Computed values

MnCo2Sn3 (Cmmm) / r²SCAN / Fermi-level density of states g(EF) in the presence of SOC 0.33 per eV per atom
ζ-niobium pentoxide, N_O, 8f position, fractional coordinates 0.11, 0.45, 0.97, synthesis conditions most favouring the defect / r2SCAN with HSE06 band edges / defect formation energy of the +3 charge state for EF at the valence band edge -3.38 eV / defect formation energy of the +2 charge state for EF at the valence band edge -1.50 eV / defect formation energy of the 0 charge state for EF at the valence band edge 3.09 eV / defect formation energy of the -1 charge state for EF at the valence band edge 4.90 eV
K2BaMnV2O8 (P-3m1, No. 164), inner-shell 2p electrons of Mn atoms, reference: ferromagnetic MnP, in space group 62 / r²SCAN / initial-state component of the XPS chemical shift -2.27 eV
Ca5Au4Ge (P4/mmm, No. 123) / r²SCAN / Au 5d PDOS per atom integrated over occupied states 9.9 / mean energy of the filled gold 5d states measured from the Fermi level -4.73 eV / Ge 4s PDOS per atom integrated over occupied states 1.8 / mean energy of the filled germanium 4s states measured from the Fermi level -8.00 eV / Ge 4p PDOS per atom integrated over occupied states 3.6 / mean energy of the filled germanium 4p states measured from the Fermi level -1.75 eV
AuO2F6 (P-1, No. 2), at 4 gigapascals / CHGNet 0.3.0+D3(BJ) (machine-learned potential) (remark: without LO-TO splitting) / highest optical phonon frequency at Γ 1803 1/cm
Ca4Ta2O9 (P-3c1, No. 165) / r²SCAN / average volume per atom 13.4 A^3/atom
layered perovskite Li2SrTa2O7 (Cmcm, No. 63) / r²SCAN / vib. free energy (50 K) 64 meV per atom / vib. free energy (100 K) 63 meV per atom / vib. free energy (200 K) 54 meV per atom / vib. free energy (298 K) 36 meV per atom / vib. free energy (600 K) -52 meV per atom / vib. free energy (1000 K) -226 meV per atom
BaMo3O10 (P21/c), O vacancy, site 4e at 0.11 0.61 0.66, in the growth that favours it most / r2SCAN with HSE06 band edges (remark: further charges may be stable) / formation energy with the Fermi level at midgap -0.26 eV